Simulation summary

Ho2Na3SbSe6 in C2/m, monoclinic by r²SCAN+rVV10 => shortest Ho–Se bond length 2.85 angstrom, shortest Sb–Se bond length 2.87 angstrom, shortest Na–Se bond length 2.98 angstrom
lithium nickel borate in P-1, triclinic by r²SCAN+U => shortest B–O bond length 1.37 angstrom, shortest Li–O bond length 1.86 angstrom, shortest Ni–O bond length 2.00 angstrom
AlRh3Ca2 in R-3m, rhombohedral by DFT-r2SCAN => shortest Rh–Al bond length 2.56 angstrom, shortest Ca–Rh bond length 2.94 angstrom
BiGaIn4 in P4/mmm, tetragonal by DFT-r2SCAN => smallest indium–indium separation d_min 3.09 angstrom, shortest In–Ga bond length 3.18 angstrom, shortest In–Bi bond length 3.33 angstrom
GdCl3 in Cmcm by r²SCAN+rVV10 => shortest Gd–Cl bond length 2.69 angstrom
YMg2Zn9 in R-3m by DFT-r2SCAN => smallest zinc–zinc separation d_min 2.55 angstrom, shortest Mg–Zn bond length 2.96 angstrom, shortest Y–Zn bond length 3.01 angstrom
GaBiSeO6 in P-31c, trigonal by DFT-r2SCAN => shortest Se–O bond length 1.81 angstrom, shortest Ga–O bond length 1.97 angstrom, shortest Bi–O bond length 2.38 angstrom
Cu3BiCs2F12 in R-3m, rhombohedral by DFT-r2SCAN => shortest Cu–F bond length 1.92 angstrom, shortest Bi–F bond length 2.29 angstrom, shortest Cs–F bond length 3.08 angstrom
AlGa2RhSc4 in R-3m, rhombohedral by DFT-r2SCAN => shortest Sc–Rh bond length 2.76 angstrom, shortest Sc–Ga bond length 2.83 angstrom, shortest Sc–Al bond length 2.92 angstrom
RuMnCuO6 in C2/c, monoclinic by r²SCAN+U => shortest Ru–O bond length 1.86 angstrom, shortest Mn–O bond length 1.88 angstrom, shortest Cu–O bond length 1.98 angstrom
Ga8PtZr2 in P4/mmm, tetragonal by DFT-r2SCAN => shortest Pt–Ga bond length 2.54 angstrom, smallest gallium–gallium separation d_min 2.84 angstrom, shortest Zr–Ga bond length 2.87 angstrom
KCeS2 in R-3m by r²SCAN+rVV10 => shortest Ce–S bond length 2.87 angstrom, shortest K–S bond length 3.22 angstrom